DFT results

According to r²SCAN, rhombohedral GeIn2MgO6 (R3) has a powder SHG coefficient of 1.07 pm/V, a largest nonlinear optical coefficient d with fundamental and second harmonic polarised in the same direction of 1.93 pm/V and a Miller's rule coefficient Δ of 0.041 pm/V.